First-principles data

Formula	Symmetry	Theory	Result
Fe2MgF6	Pnnm	r²SCAN+U	mh* along b 23 m_e
Mn5La4Si4O22	C2/m	r²SCAN+U	mh* along b 4.2 m_e
C12H10Cl2HgN4O2	P2/c	r²SCAN+rVV10	valence-band hole effective mass at an angle of 4° to a 5.7 m_e; mh* along b 7.8 m_e
SnS2	R-3m	r²SCAN+rVV10	effective hole mass parallel to the ab plane 2.4 m_e; m*h,∥c 0.57 m_e
CdHoRbBr6	P-31c	r²SCAN+rVV10	effective hole mass parallel to the ab plane 4.8 m_e; m*h,∥c 27 m_e
Pu2LaK3S6	C2/m	r²SCAN+rVV10	valence-band hole effective mass at an angle of 2° to a 4.2 m_e; mh* along b 12 m_e; m* of holes at 2° from the normal to (001) 46 m_e
KHCO2	Cmcm	DFT (r2SCAN)	mh* along b 1.8 m_e; hole mass along the a-axis 5.9 m_e; m*h,∥c 8.0 m_e
VCdNaCl6	P-31c	r²SCAN+U+rVV10	effective hole mass parallel to the ab plane 8.5 m_e
CdAg3Na3Br8	R-3m	r²SCAN+rVV10	effective hole mass parallel to the ab plane 2.6 m_e; m*h,∥c 5.2 m_e
MoAlCa2O5	Cc	r²SCAN+U	m*h,∥c 3.1 m_e; mh* along b 4.1 m_e
Mn2Li14S9	P-3	DFT (r2SCAN)	effective hole mass parallel to the ab plane 6.1 m_e; m*h,∥c 1.7 m_e
BaZrO3	Imma	DFT (r2SCAN)	m*h,∥c 2.0 m_e; hole mass along the a-axis 2.0 m_e; mh* along b 2.1 m_e
CaB2S4	Cccm	DFT (r2SCAN)	mh* along b 0.43 m_e; hole mass along the a-axis 0.72 m_e; m*h,∥c 1.4 m_e
Ni(VO)2(PO4)2	P21/c	r²SCAN+U	mh* along b 41 m_e
KSnVSe4	Pm	r²SCAN+rVV10	mh* along b 0.46 m_e; hole mass along the a-axis 1.1 m_e
MnCdNa2Cl6	R3	r²SCAN+U	effective hole mass parallel to the ab plane 1.8 m_e; m*h,∥c 1.3 m_e